First-principles data

With PBE+U, we obtain for Li₂Ni₂B₂O₇ in P3̄1c a unit-cell volume (Z = 2) of 291.7 Å³.
With r2SCAN, we obtain for La₅Pb₃Sb in P6₃/mcm a unit-cell volume of 617.8 Å³ and a number of formula units Z of 2.
With vdW-DF2, we obtain for Mg2SeTe in P4/mmm a unit-cell volume of 101.6 Å³, a number of formula units Z of 1 and a volume per atom of 25.41 Å³.
With r2SCAN, we obtain for YAuOSe in Cmme a unit-cell volume (16 atoms) of 300.8 Å³.
With r²SCAN+rVV10, we obtain for 1T'''-MoS₂ a unit-cell volume (Z = 3) of 165.4 Å³.
Calculations on InAsSe₃ in Cm with r²SCAN+rVV10 yield a unit-cell volume (10 atoms) of 250.4 Å³.
Calculations on AgGeSb₂Te₅ in P3m1 with r²SCAN+D4 yield a unit-cell volume (9 atoms) of 259.7 Å³ and a volume per atom of 28.86 Å³.
With HISS, we obtain for Co₂Ru₂GeSi in P4mm (remark: doubtful: the cell isn't fully relaxed) a unit-cell volume (6 atoms) of 93.03 Å³.